Calculated properties

According to DFT (r2SCAN), orthorhombic scandium gallium oxide Sc$_3$GaO (Pmmm) (remark: doubtful) has a λ of 0.310 and a 300 K electron mean free path of 5.905 nm.
According to DFT (PBEsol), orthorhombic V-Mo-Al compound V$_2$MoAl (Ama2) (remark: doubtful) has a λ of 1.286 and a 300 K electron mean free path of 0.886 nm.
According to DFT (r2SCAN), cubic Li-Ir-Ga compound Li$_2$IrGa (F$\bar{4}$3m) has a λ of 0.287 and a 300 K electron mean free path of 15.57 nm.